DFT results

Sc3P2S (P-3m1); r2SCAN; bare intraband plasma frequency ħω_p 4.08 eV; lowest of the three principal unscreened plasma energies 3.33 eV; lowest plasmon energy 1.25 eV; width of the transparent window on the high-energy side of the plasmon 0.00 eV; solar absorptivity of the opaque material 59 %; luminous transmittance of a 10 nm thick film 48 %
ZrO2 (P42/nmc); r2SCAN; static dielectric constant κ 55.9; vs experiment: static permittivity 26 (tetragonal, ceramic, 298 K, at 100 kHz)
tetragonal NpLuO$_{4}$ (P4/mmm, #123); r²SCAN shifted to the HSE06 gap; theoretical onset–gap separation (E$_{onset}$ − E$_{gap}$) 0.62 eV; direct absorption onset at α = 10 μm⁻¹ 2.92 eV; α$_{dir}$(589 nm) 0.00 per μm; ideal PCE at 0.5 μm absorber thickness (direct transitions only) 6.9 %
Cd3ZnTe4 (I-42m); r²SCAN+rVV10; shear modulus 16 GPa; E-modulus 42 GPa
K3CeTb2S6 (C2/m); r²SCAN+rVV10; net magnetisation (Tb-4f moments not included) 1 μB per formula unit; net magnetisation with the 4f moments on Tb omitted 0.037 T
monoclinic ordered Mg$_{0.25}$Zn$_{0.75}$O (Cm, #8); r2SCAN; largest component of the Pockels tensor 3.42 pm/V; largest EO figure of merit n³r 25.8 pm/V; highest n³r normalized by the relative permittivity in the field direction 3.00 pm/V
monoclinic Bi$_{3}$Y$_{6}$SbTe$_{2}$ (C2/m, #12); r²SCAN+rVV10; compression modulus 64 GPa
tetragonal V$_{3}$Se$_{2}$ (I4/mmm, #139), on the lattice of V3Te2; HSE06+D3(BJ); lowest zone-center optical phonon frequency (negative if imaginary) -192.6 cm-1
monoclinic SnIrS$_{4}$ (P2/m, #10), nanosheet, 1 layer; r²SCAN+D3(BJ); cleavage energy E$_{cl}$ 0.56 J/m2
Ca3Fe2Zr2SiO12 (I41/acd); HSE06; theoretical smallest valence-to-conduction band separation at the same k-point 4.35 eV
trigonal SnInBSe$_{5}$ (P3, #143); r²SCAN+rVV10; theoretical VBM–CBM gap 0.00 eV
monoclinic CrIn$_{2}$ZnCl$_{6}$ (Cm, #8); r²SCAN+U+rVV10 shifted to the HSE06 gap; zero-frequency electronic refractive index 1.92; ε$_{inf}$ 3.68; refractive index at a wavelength of 589 nm 1.97; zero-frequency electronic birefringence Δn(0) 0.021; birefringence at a wavelength of 589 nm 0.025; V$_{d}$ 26
V2RhC (P63/mmc), (11-20) surface, 5.7 Å film; r2SCAN; mean nearest-neighbor separation 2.102 Å; film thickness measured between the outermost atomic centers 4.511 Å; minimum nearest-neighbour distance 1.963 Å
CaSi$_{2}$/6H-SiC(0001); r2SCAN; energy per unit interface area 1.46 J/m2
SnS (P-1); r²SCAN+rVV10; compression modulus 21 GPa; vs experiment: SnS (gamma): bulk modulus 86 GPa
triclinic C$_{24}$H$_{28}$N$_{2}$ (P$\bar{1}$, #2); r²SCAN+rVV10; elastic modulus c$_{24}$ 1.6 GPa; elastic modulus c$_{25}$ 1.0 GPa; elastic modulus c$_{26}$ -1.4 GPa; elastic modulus c$_{34}$ -1.7 GPa; elastic modulus c$_{35}$ -2.6 GPa; elastic modulus c$_{36}$ 0.6 GPa